Simulation summary

Q: What does r2SCAN meta-GGA give for TaFePd6 [P4/mmm]?
A: The maximum integrated spin magnetization within an atomic sphere is 3.59 Bohr magnetons.

Task: estimate the r2SCAN meta-GGA result for Al2GaN3 [P-3m1] (P = 8 GPa) (remark: without LO-TO splitting).
Answer: maximum zone-center phonon frequency (no LO-TO splitting) 820 cm⁻¹

Q: What does r2SCAN meta-GGA give for AgCu7 [Fm-3m]?
A: The rigidity modulus is 52 GPa and the Young modulus is 140 GPa.

Q: What does r2SCAN meta-GGA give for the neutral point defect Vac_Sb (site 6 of 6) in Al3Ga5As2Sb6 [Pm] (32-atom simulation cell, with respect to the elemental phases)?
A: The energy of formation is 3.16 eV.